Calculated properties

Task: estimate the PBE+D3(BJ) result for AuInS2 (P3m1).
Answer: unit cell volume (4 atoms) 98.38 Å³ and volume per atom 24.59 Å³

Task: estimate the DFT (r2SCAN) result for FeB-type YCu.
Answer: unit cell volume (8 atoms) 171.8 Å³ and volume per atom 21.48 Å³

Task: estimate the rigid-ion Morse (force field) result for BaCaSn₂O₆ (Fm3̄m).
Answer: unit cell volume 541.0 Å³ and number of formula units Z 4

Task: estimate the PBE+D3(BJ) result for Ti₂Cl₃Br₃ (Pm).
Answer: unit cell volume 415.3 Å³ and number of formula units Z 2